{"formula": "zinc-blende AlAs", "case": "sulfur–vacancy pair moving on the arsenic sublattice, +2 charge state", "xc": "r²SCAN", "remark": "The guest and the vacancy have formal charges of one sign, so they may repel, and be kept together only by the definition; this method missed its lab check", "three-dimensional diffusion barrier [eV]": 2.35}
{"formula": "wurtzite GaN", "case": "zinc hopping between interstitial positions, +2 charge state", "xc": "RPA+ on HSE06's orbitals", "remark": "this method missed its lab check", "migration barrier in the (0 0 1) plane [eV]": 1.23}
{"formula": "ordered zinc-blende Si₀.₅Ge₀.₅", "case": "sulfur hopping between interstitial positions, neutral", "xc": "r²SCAN", "remark": "The program warned of excitonic_instability at the lowest form or on the highest hop, so an electronic state may not be the lowest; At the highest saddle the closed shell isn't the lowest electronic state", "three-dimensional diffusion barrier [eV]": 1.61}
{"formula": "diamond-cubic Si", "case": "tantalum hopping between interstitial positions, neutral, unpaired electrons: 1", "xc": "HSE", "remark": "If the spin changes on the way, to 3 unpaired electrons, the barrier in r2SCAN could be as low as 2.43 eV; If the spin changes on the way, to 3 unpaired electrons, the barrier in HSE06 could be as low as 2.36 eV", "three-dimensional migration energy [eV]": 2.59}
{"formula": "orthorhombic perovskite SrZrO₃", "sg": "Pnma", "case": "oxygen diffusion via vacancies, ion charge: -2, path: the easiest", "xc": "HSE06 on a learned potential's paths", "migration barrier [eV]": 0.55}
{"formula": "BN", "case": "Mg migration by the interstitial mechanism, hexagonal, charge +2", "xc": "CCSD(T) embedded in RPA+", "remark": "this method missed its lab check", "migration barrier in the (0 0 1) plane [eV]": 0.81}
{"formula": "α-quartz GeO₂", "case": "copper hopping between interstitial positions, +1 charge state", "xc": "r²SCAN", "migration energy barrier along the [0 0 1] direction [eV]": 0.23, "upper bound for the barrier height of long-range 3-D migration [eV]": 0.80}
{"formula": "rock-salt YN", "sg": "Fm3̄m", "case": "yttrium hopping between interstitial positions, ion charge: 3, path: the easiest", "xc": "r2SCAN on a learned potential's paths", "migration barrier [eV]": 1.25}
{"formula": "ordered CuIn₀.₅Ga₀.₅Te₂", "sg": "I4̄2m", "case": "copper hopping between interstitial positions, ion charge: 1, path: the easiest", "xc": "r2SCAN+rVV10 on a learned potential's paths", "migration barrier [eV]": 0.18}
{"formula": "ZrO2", "case": "Sb migration by the interstitial mechanism, monoclinic, charge +5", "xc": "r²SCAN", "remark": "r2SCAN's barrier changed by -0.31 eV from the smaller supercell to the larger, so it may not be converged in the cell's size; this method missed its lab check", "diffusion barrier along [1 0 1] [eV]": 2.33}
{"formula": "Y3Al5O12", "case": "C migration by the interstitial mechanism, garnet, charge -2", "xc": "HSE", "remark": "this method missed its lab check", "three-dimensional diffusion barrier [eV]": 1.39}
{"formula": "NaBe₂(BO₃)F₂", "sg": "C2", "case": "sodium diffusion via vacancies, ion charge: 1, path: the easiest", "xc": "r2SCAN on a learned potential's paths", "migration barrier [eV]": 0.71}
{"formula": "Ca2MnO4", "sg": "I41/acd", "case": "Ca migration by the vacancy mechanism, charge: 2, path: the easiest", "xc": "r2SCAN+U on a learned potential's paths", "migration barrier [eV]": 1.63}
{"formula": "MgO", "sg": "Fm-3m", "case": "Ti migration by the interstitial mechanism, rock-salt, charge +2, unpaired electrons: 2", "xc": "r²SCAN", "remark": "In r2SCAN a form with the displaced host atom further from the guest, or the host further rearranged, lies up to 0.2 eV below the lowest compact form", "three-dimensional migration energy [eV]": 0.84}
{"formula": "diamond-cubic C", "case": "copper hopping between interstitial positions, +1 charge state", "xc": "r²SCAN", "remark": "The lowest form's or the saddle's largest moves, in the smaller cell and then in HSE06, add up to over 0.8 Å, so HSE06's value is less sure", "three-dimensional migration energy [eV]": 0.04}
{"formula": "alpha-ZnP₂", "case": "zinc diffusion via vacancies, ion charge: 2, path: the easiest", "xc": "HSE06 on a learned potential's paths", "migration barrier [eV]": 1.19}